Calculated properties

barium platinum silicide BaPt3Si (P4mm)
functional: DFT (r2SCAN)
volume of the conventional unit cell (5 atoms): 98.65 Å³
volume per atom: 19.73 Å³

YCuCoP2 (I-4m2)
functional: MACE-MPA-0 (machine-learned potential)
volume of the conventional unit cell: 144.5 Å³
number of atoms in the cell: 10

rhodium copper oxide RhCuO3 (C2/m)
functional: DFT (r2SCAN)
volume of the conventional unit cell: 218.5 Å³
number of atoms in the cell: 20
volume per atom: 10.92 Å³

CsSrTaO4 (P212121)
functional: DFT (r2SCAN)
volume of the conventional unit cell (Z = 4): 518.8 Å³
volume per atom: 18.53 Å³